Computed values

DFT (PBEsol) run on YNiSb (F-43m) finished: unit cell volume = 246.6 Å³, number of formula units Z = 4
r2SCAN+D4 run on ScSbTe3 (R-3) finished: unit cell volume (hexagonal axes) = 981.3 Å³, number of atoms in the cell = 30
DFT (PBEsol) run on Ag3WO3F3 (R3, no. 146) finished: unit cell volume (hexagonal axes) = 423.5 Å³, number of atoms in the cell = 30
DFT-LDA run on AuNCO (Pm, no. 6) (remark: doubtful: it relaxed to a cell whose proportions differ from the given one's by over 8%) finished: unit cell volume = 105.0 Å³, number of formula units Z = 2, volume per atom = 13.12 Å³